{"formula": "Fe3Co4", "sg": "I4/mmm", "xc": "r2SCAN", "Wulff-averaged surface energy [J m⁻²]": 2.645, "fraction of the Wulff shape covered by the predominant {hkl} family [%]": 36, "flatness of the equilibrium crystal shape": 1, "sphericity of the Wulff shape": 0.96, "E_form (5 nm NP) [eV/atom]": 0.157}
{"formula": "Hf3TaC4", "sg": "Pm-3m", "xc": "r2SCAN", "Wulff-averaged surface energy [J m⁻²]": 1.79, "fraction of the Wulff shape covered by the predominant {hkl} family [%]": 100, "flatness of the equilibrium crystal shape": 1, "equilibrium crystal shape (ECS) elongation": 1, "sphericity of the Wulff shape": 0.81, "E_form (5 nm NP) [eV/atom]": -0.805}
{"formula": "KY2ThSb2Te2", "sg": "R-3m", "xc": "r2SCAN+rVV10", "Wulff-averaged surface energy [J m⁻²]": 0.57, "flatness of the equilibrium crystal shape": 1.29, "equilibrium crystal shape (ECS) elongation": 1, "sphericity of the Wulff shape": 0.84, "E_form (5 nm NP) [eV/atom]": -1.278}
{"formula": "Hf2TiC2", "sg": "Fddd", "xc": "r2SCAN+rVV10", "Wulff-averaged surface energy [J m⁻²]": 2.42, "fraction of the Wulff shape covered by the predominant {hkl} family [%]": 55, "flatness of the equilibrium crystal shape": 1.005, "equilibrium crystal shape (ECS) elongation": 1.01, "E_form (5 nm NP) [eV/atom]": -0.624}
{"formula": "Ir2TlAs2", "sg": "I4/mmm", "case": "face: (0 0 1)", "xc": "r2SCAN", "Wulff-averaged surface energy [J m⁻²]": 0.35, "fraction of the Wulff shape covered by the predominant {hkl} family [%]": 65, "flatness of the equilibrium crystal shape": 5.77, "equilibrium crystal shape (ECS) elongation": 1, "sphericity of the Wulff shape": 0.58, "E_form (5 nm NP) [eV/atom]": -0.153}
{"formula": "NaCuIn2S4", "sg": "I-42m", "case": "face: (0 0 1)", "xc": "r2SCAN+rVV10", "remark": "with most of the surface rearranged", "Wulff-averaged surface energy [J m⁻²]": 0.57, "flatness of the equilibrium crystal shape": 1.28, "equilibrium crystal shape (ECS) elongation": 1, "sphericity of the Wulff shape": 0.91, "E_form (5 nm NP) [eV/atom]": -0.704, "relative area of the {001} form in the equilibrium morphology [%]": 11}